DFT results

Hf3TiRh2 (space group P4mm) / r²SCAN / bulk modulus K: 160 GPa
chalcopyrite CuInS2 / r²SCAN / per cent change in a-axis length for a unit-cell volume change of 1 per cent: 0.35 / axial strain εc (%) at a volume strain of 1%: 0.31
HgBeSe2 (space group I-42d) / r²SCAN (remark: signs depend on the cell's orientation) / r63 (electronic contribution): -2.87 pm/V / r41 (electronic contribution): -3.25 pm/V
Sr4Tl3Pb (space group I4/mmm) / r²SCAN / Fermi-level DOS projected onto Sr 4d orbitals (per eV per Sr atom): 0.31 / Fermi-level DOS projected onto Tl 6s orbitals (per eV per Tl atom): 0.043 / Fermi-level DOS projected onto Tl 6p orbitals (per eV per Tl atom): 0.54 / Fermi-level DOS projected onto Pb 6s orbitals (per eV per Pb atom): 0.041 / Fermi-level DOS projected onto Pb 6p orbitals (per eV per Pb atom): 0.43